KTl2CdCl5 (#71) was studied in r²SCAN+rVV10, where its electron occupation of the 3p subshell per potassium atom equals 6.0, its band center ε_3p − E_VBM of occupied K states equals -12.69 eV, its electron occupation of the 6s subshell per thallium atom equals 2.0, its band center ε_6s − E_VBM of occupied Tl states equals -3.17 eV, its electron occupation of the 6p subshell per thallium atom equals 0.7 and its electron occupation of the 4d subshell per cadmium atom equals 10. Within PET-OMat-S (machine-learned potential), TaW5Nb2 (#139) is found to have a minimum optical phonon frequency ω_min at the Γ point (imaginary modes negative) of 130.3 cm^-1. SeF (#1) was studied in r²SCAN+rVV10, where its electron mass 9° off the [110] direction equals 0.21 mₑ, its electron mass 9° off the [1−10] direction equals 0.74 mₑ and its effective electron mass along c* equals 27 mₑ. Zr6PtBi (Pm-3) was studied in r²SCAN, where its rigidity modulus equals 57.0 GPa, its Young's modulus (Y) equals 147 GPa, its Poisson's ratio ν equals 0.29, its calculated density equals 9.20 g/cm3, its bulk modulus (K) equals 119 GPa and its universal anisotropy index A^U equals 0.41. a (210)-oriented B20 OsSi surface was studied in r²SCAN, where its specific surface energy equals 2.42 J/m². Pt3Cu3In2 (#47) was studied in r²SCAN, where its electronic DOS at the Fermi energy equals 0.24 per eV per atom. Within r²SCAN, La4Pt2Au3 (#164) is found to have a small-sphere absorption in water over the 400–700 nm range of 23 μm²/μm³ and a small-sphere absorption in water over the 700–1350 nm range of 5.3 μm²/μm³. Within r²SCAN, K2NaRhF6 (#225) is found to have an E_hull of 0.0 meV/atom, a cohesive energy per atom of 4.00 eV atom⁻¹ and a calculated density of 3.66 g/cm3. Experimentally, it has a density of 3.57 g/cm³ (elpasolite, powder). Within r²SCAN, SrHfN2 (#166) (using the CaHfN2 cell parameters) is found to have a minimum optical phonon frequency ω_min at the Γ point (imaginary modes negative) of 130.5 cm^-1. Within r²SCAN+rVV10 with HSE06 band edges, Na2S(111) on a KErS2(0001) substrate (remark: 4f levels left out) is found to have a hole barrier from the film into the substrate of 0.103 eV and an electron barrier from the substrate into the film of 0.489 eV. Within r²SCAN, CaIrP (#109) is found to have an electron occupation of the 5d subshell per iridium atom of 8.3, a DOS-weighted average of E − EF over occupied Ir 5d states of -3.06 eV, an electron occupation of the 3p subshell per phosphorus atom of 3.9 and a DOS-weighted average of E − EF over occupied P 3p states of -4.49 eV. Within r²SCAN, SrCu3Ru4O12 (#204) is found to have a bulk modulus B of 234 GPa. Au2Bi on AlN(0001) was studied in r²SCAN with HSE06 band edges (remark: this method failed its lab check), where its n-type barrier height equals 2.23 eV and its p-type barrier height equals 3.38 eV. La3YNi8 (#160) was studied in r²SCAN, where its ħω_p equals 3.03 eV, its root-mean-square Fermi velocity equals 3.50 ×10⁵ m/s, its interconnect figure of merit ρλ equals 19.5 ×10⁻¹⁶ Ω m², its plasma frequency along the direction where it is lowest equals 2.89 eV, its ħω_p (max) equals 3.09 eV and its resistivity scaling figure of merit ρλ for the best axis equals 18.8 ×10⁻¹⁶ Ω m². Heusler Ni2ZrGa (#225) was studied in r²SCAN, where its ε2 at 3 eV excluding the intraband (Drude) term equals 15 and its ε2 at 5 eV excluding the intraband (Drude) term equals 14. TlNdSe2 (#166) was studied in r²SCAN + spin-orbit coupling, where its ni(900 K) equals 1.9e+16 per cm³.